DFT results

Fe2Si3 in P-4c2; r²SCAN; mean Bader charge on iron atoms: -0.58 e; mean Bader charge on silicon atoms: 0.39 e
Hg2OCl in C2/c; r2SCAN+rVV10; mean Bader charge on mercury atoms: 0.75 e; mean Bader charge on oxygen atoms: -0.94 e; mean Bader charge on chlorine atoms: -0.56 e
Ti5Co4In in P4/mmm; r²SCAN; mean Bader charge on titanium atoms: 1.23 e; mean Bader charge on cobalt atoms: -1.33 e; mean Bader charge on indium atoms: -0.81 e
NaGaTeSe in Cc; r2SCAN+rVV10; mean Bader charge on sodium atoms: 0.85 e; mean Bader charge on gallium atoms: 0.92 e; mean Bader charge on tellurium atoms: -0.80 e; mean Bader charge on selenium atoms: -0.97 e